Au₂MgYZn₂ (space group #164); revTPSS; volume of the unit cell 110.2 Å³; number of atoms in the cell 6
elpasolite Cl₆Cs₂LiY (space group #225); PBE; volume of the unit cell 1197 Å³; number of formula units Z 4
AgCu₂Pd₆Zn₃ (space group #2); PBEsol; volume of the unit cell (Z = 1) 167.4 Å³; volume per atom 13.95 Å³
Cs₂H₄Mg (space group #139); vdW-DF2; volume of the unit cell 286.1 Å³; number of formula units Z 2; volume per atom 20.44 Å³